## trigonal BaRh2O6 [P-31m]
r²SCAN results
molar heat capacity at constant volume at 50 K: 36.9 J/(mol K)
molar heat capacity at constant volume at 100 K: 75.6 J/(mol K)
molar heat capacity at constant volume at 200 K: 137.7 J/(mol K)
molar heat capacity at constant volume at 298 K: 172.8 J/(mol K)
molar heat capacity at constant volume at 600 K: 208.8 J/(mol K)
molar heat capacity at constant volume at 1000 K: 218.7 J/(mol K)

## tetragonal YNiGa3 [I-4m2]
r²SCAN results
E_hull: 68 meV/atom
crystal binding energy relative to isolated atoms: 4.03 eV per atom
density of states at the Fermi level: 0.46 per eV per atom
γ_band: 5.45 mJ/(mol K²)
volumetric mass density: 6.95 g cm⁻³

## orthorhombic MoF6
r2SCAN+rVV10, harmonic results
maximum phonon frequency (dispersion-corrected r2SCAN): 784 cm^-1
lattice vibrational entropy at T = 298 K calculated with vdW-corrected r2SCAN: 186.9 J/(mol K)
frequency of the most unstable phonon mode in r2SCAN with van der Waals corrections (negative, or 0 if none is unstable): 0 cm^-1

## amorphous La53Al29Sr18 oxide
r2SCAN+rVV10 results
remark: a learned potential made the glass
S_vib at T = 300 K: 2.84 k_B per atom
zero point energy EZP: 60.0 meV/atom

## hexagonal KZnAs [P6_3/mmc]
r2SCAN+rVV10 results
vib. entropy (50 K): 15.0 J/(mol K)
vib. entropy (100 K): 44.1 J/(mol K)
vib. entropy (200 K): 87.0 J/(mol K)
vib. entropy (298 K): 115.2 J/(mol K)
vib. entropy (600 K): 166.2 J/(mol K)
vib. entropy (1000 K): 204.3 J/(mol K)

## trigonal ScZr8Co9Ni3Sn9 [P31m]
r2SCAN+DMFT at 600 K with a fixed double counting results
magnetic-ion contribution to the states at the poorer edge of the DMFT gap (0 if there is no gap or a wide band sets it): 0.00 %
electronic heat capacity coefficient by DMFT: 135 mJ/(mol K²)

## tetragonal Co4Ni4N [I4/mmm], +1.2% uniaxial strain parallel to [001]
PBEsol+DMFT results
γel: 138.42 mJ/(mol K²)

## Ba4In6O13 [Iba2]
r2SCAN, harmonic results
edge wavenumber ratio ν_high/ν_low for the first gap in the r2SCAN lattice vibration spectrum (1 in the absence of a gap): 1
zero-point vibrational energy (ZPVE) from the r2SCAN meta-GGA: 49.4 meV/atom
S_vib(298 K, r2SCAN): 616 J/(mol K)

## Al3BP2As2 [Pmm2]
PBEsol results
lowest optical phonon frequency at Γ (imaginary shown as negative): 71.16 cm^-1
αV/3 (300 K): 3.588 ppm/°C
Grüneisen parameter at 300 K: 0.540
constant-pressure heat capacity at 300 K: 165.44 J/(mol K)
entropy S at T = 298.15 K: 180.00 J/(mol K)

## AcMn2O6 [P-31m]
r2SCAN+U results
E_hull: 50 meV/atom
density of states at the Fermi level: 0.48 per eV per atom
γ_band: 10.08 mJ/(mol K²)
volumetric mass density: 6.29 g cm⁻³
formation energy with SOC: -2.317 eV per atom

## Co4NiAl3 [P4mm], +2.25% shear strain between [001] and [100]
PBEsol+DMFT results
γel: 158.16 mJ/(mol K²)

## Co4Ni3Cu [P2/m]
PBEsol+DMFT results
γel: 141.12 mJ/(mol K²)

## Ti2Co3Al [P4/mmm]
PBEsol+DMFT results
γel: 28.704 mJ/(mol K²)

## Mg2Rh4ZnSi [P4/mmm]
PBEsol+DMFT results
γel: 6.280 mJ/(mol K²)

## monoclinic CrTi2S6 [C2/m]
r2SCAN+rVV10 results
E_hull: 63 meV/atom
crystal binding energy relative to isolated atoms: 4.81 eV per atom
density of states at the Fermi level: 0.27 per eV per atom
γ_band: 5.67 mJ/(mol K²)
volumetric mass density: 3.27 g cm⁻³

## tetragonal Ti4CrSi3 [I4/mcm]
r²SCAN results
E_hull: 0.0 meV/atom
crystal binding energy relative to isolated atoms: 5.25 eV per atom
density of states at the Fermi level: 0.52 per eV per atom
γ_band: 9.84 mJ/(mol K²)
volumetric mass density: 4.68 g cm⁻³